DFT results

1. As4SSc5 [I4/m]: DFT-r2SCAN nearest neighbours (Sc–As) 2.70 Å, nearest neighbours (Sc–S) 2.71 Å
2. Cs2MnSe2 [Ibam]: r2SCAN+rVV10 elastic constant (C44) 0.3 GPa, elastic constant (C55) 11.4 GPa, elastic constant (C66) 2.4 GPa
3. Hf3ZrO8 [P-1], Nb on Zr's site: DFT-HSE06 transition level above valence band (+1/0) 3.53 eV, transition level below conduction band (+1/0) 1.98 eV, transition level above valence band (0/-1) 4.29 eV, transition level below conduction band (0/-1) 1.22 eV
4. Hg4LiMgSc2 [R-3m]: DFT-r2SCAN field gradient Vzz (Li) -0.01 ×10²¹ V/m², field gradient Vzz (Sc) 0.09 ×10²¹ V/m², field gradient's asymmetry (Sc) 0.00, quadrupole coupling size (Sc) 0.461 MHz, highest NQR line (Sc) 0.099 MHz, field gradient Vzz (Mg) 0.08 ×10²¹ V/m²